Computed values

| Formula | Space group | System | Functional | Result |
|---|---|---|---|---|
| MnFeF8 | Imm2 | element: Li | r2SCAN+U | average binding energy of interstitial Li 6.72 eV/atom; average open-circuit voltage (OCV) for Li insertion 6.72 V; volume increase of the Li-filled structure relative to the unfilled host 7.8 %; incorporated Li content x (atoms/f.u.) 1; energy above the convex hull of competing phases when fully loaded with lithium 50 meV per atom |
| NpNiGa₅ | P4/mmm, #123 | - | r2SCAN | average binding energy of interstitial Li 0.06 eV/atom; volume increase of the Li-filled structure relative to the unfilled host 7.5 %; average open-circuit voltage (OCV) for Li insertion 0.06 V; energy above the convex hull of competing phases when fully loaded with lithium 56 meV per atom; average lithium insertion voltage 0.06 V |
| cupric sulfate | Cmcm, #63 | element: Li | r2SCAN | average binding energy of interstitial Li 3.05 eV/atom; average open-circuit voltage (OCV) for Li insertion 3.05 V; volume increase of the Li-filled structure relative to the unfilled host 14.7 %; incorporated Li content x (atoms/f.u.) 0.5; energy above the convex hull of competing phases when fully loaded with lithium 50 meV per atom |